DFT-PBE run on beta-LiAl in Fd-3m finished: volume of the conventional unit cell = 256.6 Å³, number of atoms in the cell = 16
PET-OMat-S (machine-learned potential) run on UNiP2 in P4/nmm finished: unit-cell volume = 126.5 Å³, number of formula units Z = 2, volume per atom = 15.81 Å³
DFT-PBE run on TaNb2WC4 in R3m finished: unit cell volume (hexagonal axes) = 265.3 Å³, number of atoms in the cell = 24
DFT-PBE run on Fe2HfSn in Fm-3m finished: volume of the conventional unit cell (16 atoms) = 239.5 Å³
DFT-PBEsol run on DyCu2Pb2 in I4/mmm finished: cell volume V (10 atoms) = 219.6 Å³
PET-OMat-S (machine-learned potential) run on Fe5In in P4/mmm finished: unit-cell volume = 78.17 Å³, number of formula units Z = 1
PET-OMat-S+D3(BJ) (machine-learned potential) run on SrNiF4 in Cmc21 (remark: not the ground state) finished: unit cell volume (Z = 4) = 328.7 Å³
DFT-PBEsol run on Al3P2Bi in P-4m2 finished: volume of the unit cell (Z = 2) = 285.0 Å³
DFT (r2SCAN) run on NaTl3Se4 in P4/mcc finished: volume of the unit cell (16 atoms) = 445.9 Å³
mBEEF run on ZrAuGe2 in P4/nmm (remark: doubtful: the cell isn't fully relaxed) finished: conventional cell volume (Z = 2) = 140.4 Å³, volume per atom = 17.56 Å³
DFT-PBEsol run on SrLaSbS in R3m finished: cell volume V (hexagonal axes) = 365.6 Å³, number of atoms in the cell = 12
GFN1-xTB (tight binding) run on InN in F-43m finished: volume of the conventional unit cell (Z = 4) = 139.3 Å³
DFT (r2SCAN) run on Fe2PdAl2B2 in Cmmm finished: volume of the unit cell (14 atoms) = 147.6 Å³, volume per atom = 10.55 Å³
DFT (r2SCAN) run on Tb2Ir3Si in P63/mmc finished: volume of the unit cell = 207.6 Å³, number of atoms in the cell = 12, volume per atom = 17.30 Å³
HSE06+D3 run on C6H14Fe2N4O4Se2 in P-1 finished: cell volume V (Z = 1) = 359.1 Å³
PET-OMAD-S (machine-learned potential) run on Al3PAs2 in P3m1 finished: volume of the conventional unit cell (Z = 1) = 132.3 Å³
SevenNet-0 (machine-learned potential) run on CaCuP in P63/mmc finished: unit cell volume = 111.5 Å³, number of atoms in the cell = 6
PET-OMat-S (machine-learned potential) run on KPrTe2 in R-3m finished: conventional cell volume (hexagonal axes, 12 atoms) = 465.3 Å³
MACE-MPA-0 (machine-learned potential) run on hcp Ni in P63/mmc finished: conventional cell volume = 21.79 Å³, number of atoms in the cell = 2
revPBE+D3(BJ) run on SnO in Pmn21 (remark: doubtful: it relaxed to a cell whose proportions differ from the given one's by over 8%) finished: cell volume V (4 atoms) = 70.48 Å³
MACE-MPA-0+D3(BJ) (machine-learned potential) run on CaOBr in C2/m finished: cell volume V = 262.3 Å³, number of atoms in the cell = 12
r2SCAN+rVV10 run on Sc2TiO5 in Cmc21 finished: conventional cell volume (32 atoms) = 396.8 Å³, volume per atom = 12.40 Å³
MS-PBEl run on Ni2SnSb in R-3m finished: unit cell volume (hexagonal axes) = 209.0 Å³, number of atoms in the cell = 12
DFT-PBEsol run on VAu4 in I4/m finished: unit-cell volume = 165.6 Å³, number of formula units Z = 2